[SCAN+rVV10] GaIn2P2Sb in No. 8, (010) slab, t_film = 4.2 Å: surface EA = 3.6 eV
[DFT-HSE06] Hg2MgTe3 in No. 36, (110) slab, top layer Hg2Te2, then MgHgTe2, from the bulk band edges: surface EA = 4.4 eV
[DFT-HSE06] Sb2TeSe2 in No. 166, (01-15) slab, top layer Se, then Sb2Te, from the bulk band edges: surface EA = 4.1 eV
[r2SCAN+rVV10] Rb2CuBr3 in Pnma, (013) surface, ending in 2 Br over RbBr, from the bulk band edges: surface EA = 2.5 eV
[DFT-HSE06] Al2TeS2 in I41md, (110) surface, ending in S over Al, from the bulk band edges: surface EA = 2.5 eV
[r2SCAN+rVV10] TmTlTe2 in No. 166, (10-14) slab, top layer Te, then TlTm, from the bulk band edges (remark: 4f levels left out): surface EA = 3.2 eV
[DFT-HSE06] BaSiP2O8 in No. 12, (001) slab, top layer a half-occupied layer of Ba, then O, from the bulk band edges: surface EA = -2.7 eV
[DFT-HSE06] Ta2Pr2O7Cl2 in No. 12, (40-1) slab, top layer Cl, then O, from the bulk band edges (remark: 4f levels left out): surface EA = 3.4 eV
[DFT-r2SCAN] CdLi2SiS4 in No. 31, (010) slab, top layer Li2S2, then S, from the bulk band edges: surface EA = 3.0 eV
[r2SCAN+rVV10] In2AsP in I-42d, (101) surface, ending in half a plane of As over In, from the bulk band edges: surface EA = 4.2 eV
[DFT-HSE06] Rb2PtI6 in Fm-3m, (111) surface, ending in RbI3 over Pt, from the bulk band edges: surface EA = 4.9 eV